Simulation summary

ordered Hf0.5Zr1.5C (P-3m1) | r²SCAN | DOS at the Fermi level (SOC included) 0.57 per eV per atom | atomization energy per atom with SOC 7.04 eV per atom
YHfCu4 (P4/mmm) | r²SCAN | DOS at the Fermi level (SOC included) 0.36 per eV per atom | atomization energy per atom with SOC 4.41 eV per atom
InHf4N2S (P-6m2) | r²SCAN | DOS at the Fermi level (SOC included) 0.32 per eV per atom
Hf2Rh6C (Fm-3m) | r²SCAN | DOS at the Fermi level (SOC included) 0.69 per eV per atom | atomization energy per atom with SOC 6.45 eV per atom
SrSbAs (Cmm2) | r²SCAN+rVV10 | DOS at the Fermi level (SOC included) 0.27 per eV per atom
BaMgAu2Sn (I-4m2) | r²SCAN | DOS at the Fermi level (SOC included) 0.46 per eV per atom
In5SnBi (P4/mmm) | r²SCAN | DOS at the Fermi level (SOC included) 0.45 per eV per atom
BaPt2Zn3 (Cmcm) | r²SCAN | DOS at the Fermi level (SOC included) 0.40 per eV per atom
NiCuSn2 (Pmma) | r²SCAN | DOS at the Fermi level (SOC included) 0.43 per eV per atom
Fe4Rh4Ir5 (I4/m) | r²SCAN | DOS at the Fermi level (SOC included) 0.85 per eV per atom | atomization energy per atom with SOC 5.59 eV per atom
MgAg14Sn (P4/mmm) | r²SCAN | DOS at the Fermi level (SOC included) 0.24 per eV per atom
SrTaTeO6 (P-31c) | r²SCAN | DOS at the Fermi level (SOC included) 0.40 per eV per atom
HfTiV4 (F-43m) | r²SCAN | DOS at the Fermi level (SOC included) 1.31 per eV per atom | atomization energy per atom with SOC 4.80 eV per atom
CeCu5Au (Pnma) | r²SCAN | DOS at the Fermi level (SOC included) 0.63 per eV per atom
Pd4Cu3Sn (P4/mmm) | r²SCAN | DOS at the Fermi level (SOC included) 0.28 per eV per atom
PbCr3(BO3)4 (R32) | r²SCAN+U | DOS at the Fermi level (SOC included) 0.03 per eV per atom
TaRuCu2 (I4/mmm) | r²SCAN | DOS at the Fermi level (SOC included) 0.41 per eV per atom | atomization energy per atom with SOC 5.47 eV per atom
Ni2Sn3 (P6_3/mmc) | r²SCAN | DOS at the Fermi level (SOC included) 0.32 per eV per atom
Ni3Sb2Te2 (C2/m) | r²SCAN | DOS at the Fermi level (SOC included) 0.55 per eV per atom
CaAu8Sn2 (Immm) | r²SCAN | DOS at the Fermi level (SOC included) 0.31 per eV per atom
Ba2Pt6AlSi (R-3m) | r²SCAN | DOS at the Fermi level (SOC included) 0.57 per eV per atom
Hg6As2ICl2 (P-1) | r²SCAN+rVV10 | DOS at the Fermi level (SOC included) 0.07 per eV per atom
Ba2NiIrGa6 (R-3m) | r²SCAN | DOS at the Fermi level (SOC included) 0.46 per eV per atom
PuNi3-type ThFe3 | r²SCAN | DOS at the Fermi level (SOC included) 0.91 per eV per atom